Simulation summary

Ba₂BiCa₂OSb (space group I4mm, No. 107) | r2SCAN+rVV10 | quadrupole coupling size (Bi) 74.9 MHz | highest NQR line (Bi) 12.5 MHz | field gradient Vzz (Sb) 2.77 ×10²¹ V/m² | field gradient's asymmetry (Sb) 0.00 | quadrupole coupling size (Sb) 36.4 MHz | highest NQR line (Sb) 10.9 MHz
Ti₂Co₃Pt₃ intermetallic (space group Pmmm, No. 47) | DFT-r2SCAN | magnetic moment 0.34 μB/atom
BaMgRuP (space group P4/nmm) | r2SCAN+rVV10 | field gradient Vzz (Ba) -14.6 ×10²¹ V/m² | field gradient's asymmetry (Ba) 0.00 | quadrupole coupling size (Ba) 83.4 MHz | highest NQR line (Ba) 41.7 MHz | field gradient Vzz (Mg) 0.42 ×10²¹ V/m² | field gradient's asymmetry (Mg) 0.00
film of Ia3̄ In₂O₃ (100) on P4₂/mmc PtS (101) | r2SCAN+rVV10 with HSE06 band edges | valence offset (film less substrate) -2.30 eV | conduction offset (film less substrate) -1.26 eV